Computed values

Compound & Space group & System & Theory & Remark & Result \\
\hline
Mn4(P4O13)(PO4)(P2O7) & P-1 & - & r²SCAN+U & - & number of 3d electrons per manganese atom in filled states 4.8; Mn 3d-band center vs. VBM (occupied states) -4.00 eV; number of 3p electrons per phosphorus atom in filled states 1.1; P 3p-band center vs. VBM (occupied states) -6.24 eV; number of 2p electrons per oxygen atom in filled states 5.0; O 2p-band center vs. VBM (occupied states) -3.83 eV \\
amorphous Ge15Se77Te8 & - & - & r²SCAN with HSE06's shift & a learned potential made the glass & index of refraction at 1550 nm 2.704 \\
tetragonal ScMg$_2$CSb & P4/mmm, #123 & - & r²SCAN & metallic, and in good metals electrons carry most of the heat & Pugh's ratio B/G 1.21; speed of longitudinal sound waves 6.61 km/s; transverse speed of sound 4.15 km/s; v$_m$ 4.57 km/s; T$_{Debye}$ 522 K; minimum lattice thermal conductivity κ$_{min}$ 1.2 W m-1 K-1 \\
Ir6In5B2 & P-62m & - & r²SCAN & - & mean atomic volume 16.6 Å³/atom \\
La2Rh4Sn3Bi & P-4m2 & - & r²SCAN & metallic, and in good metals electrons carry most of the heat & Pugh's ratio B/G 4.51; speed of longitudinal sound waves 4.00 km/s; transverse speed of sound 1.65 km/s; v$_m$ 1.87 km/s; T$_{Debye}$ 198 K; minimum lattice thermal conductivity κ$_{min}$ 0.51 W m-1 K-1 \\
PdAuF6 & P21/c & - & r²SCAN & - & energy above the ground-state hull 60 meV per atom; crystal binding energy relative to isolated atoms 2.86 eV atom⁻¹; theoretical density 6.13 g/cm3; formation energy E$_f$ calculated with spin–orbit coupling (SOC) -1.265 eV atom⁻¹ \\
C13H7Cl3O2 & P-1 & - & HSE & - & theoretical minimum vertical gap between the valence and conduction bands 4.32 eV; theoretical band gap including spin-orbit coupling 4.25 eV \\
monoclinic La$_2$N$_2$S & C2/c, #15 & - & r²SCAN & - & frequency of the highest polar LO mode 540 cm⁻¹ \\
amorphous Ge44Sb20As6Te30 & - & - & r²SCAN+rVV10 & a learned potential made the glass; this method failed its lab check; its conductivities tend to be low & κ$_{AF}$ at 100 K 0.159 W m-1 K-1; κ$_{AF}$ at 150 K 0.167 W m-1 K-1; κ$_{AF}$ at 200 K 0.170 W m-1 K-1; κ$_{AF}$ at 250 K 0.172 W m-1 K-1; κ$_{AF}$ at 400 K 0.174 W m-1 K-1; κ$_{AF}$ at 500 K 0.174 W m-1 K-1 \\
monoclinic KPuO$_3$Cl & P2$_1$/m, #11 & - & HSE & - & theoretical E$_{gap}$ 2.85 eV \\
hexagonal Y$_3$CoAl$_3$Sn$_2$ & P-62m, #189 & - & r²SCAN & - & net spin moment 0.00 μ_B/atom \\
triclinic LaAt$_4$ & P-1, #2 & - & r²SCAN+rVV10 & - & mean atomic volume 46.0 Å³/atom \\
AgInGeTe4 & I-4 & - & r²SCAN+rVV10 and r²SCAN & - & centre of the most intense infrared absorption band 170 cm⁻¹; intensity of the strongest infrared line 208 km/mol; total infrared intensity 743 km/mol; frequency of the highest polar LO mode 234 cm⁻¹ \\
monoclinic MnHP$_2$O$_7$ (manganese(III) hydrogen diphosphate) & P2$_1$/c, #14 & (100) surface, top layer Mn, then a half-occupied layer of O, a half-occupied layer of O and PO & r²SCAN+U & - & local magnetic moment of the topmost Mn atoms 3.27 Bohr magnetons \\
orthorhombic PbSn$_3$Po$_4$ & Cmmm, #65 & - & HSE & - & theoretical E$_{gap}$ 0.00 eV \\
tetragonal NiSn$_2$ & I4/mcm, #140 & - & revTPSS & - & N(E) within ~0.4 eV of E$_F$ 0.456 states/eV per atom \\
In2AlP2As & P3m1 & +1.6% biaxial strain in the (0001) plane, other dimensions held & HSE & - & average electron effective mass 0.10 m_e \\
triclinic Ac$_4$Co$_3$FeO$_{12}$ & P-1, #2 & - & r²SCAN+U & - & depth of the opposite-spin VBM below the overall VBM 0.28 eV; E$_{CBM}$(opposite spin) − E$_{CBM}$ 0.99 eV \\
CrMoCN & P-3m1 & - & GGA-PBEsol & - & N(E) within ~0.2 eV of E$_F$ 0.388 states/eV per atom; Voigt–Reuss–Hill shear modulus 264.1 GPa; Young's modulus E in the Hill approximation 640.8 GPa; second-order elastic constant C$_{11}$ 653.8 GPa; second-order elastic constant C$_{12}$ 182.6 GPa; second-order elastic constant C$_{13}$ 211.7 GPa \\
monoclinic SrCa$_3$Cu$_2$ & C2/m, #12 & - & r²SCAN & - & EFG tensor eigenvalue V$_{zz}$ for Sr -2.81 ×10²¹ V/m²; (V$_{xx}$ − V$_{yy}$)/V$_{zz}$ at the Sr site 0.35; magnitude of C$_Q$(Sr) 20.7 MHz; maximum strontium nuclear quadrupole resonance (NQR) frequency 3.42 MHz \\
tetragonal V$_4$Pd$_5$ & I4/mmm, #139 & - & r²SCAN & - & formation energy from the elements -0.24 eV atom⁻¹ \\
alpha-Ga$_4$GeO$_8$ & C2/m, #12 & N atom occupying an O lattice site, most favourable growth environment for this defect, position 4i, (x, y, z) = (0.11, 0, 0.7) & r²SCAN with HSE06 band edges & - & energy of formation for net charge +1 with the electron chemical potential at the VBM 2.06 eV; energy of formation for net charge 0 with the electron chemical potential at the VBM 2.69 eV; energy of formation for net charge -1 with the electron chemical potential at the VBM 5.38 eV \\
tetragonal HfTiAu$_2$ & P4mm, #99 & - & r²SCAN & - & net spin moment 0.00 μ_B/atom \\
Pd3Be & Cmcm & - & r²SCAN & - & Pd-4d N(E$_F$) per eV per Pd atom 0.27 \\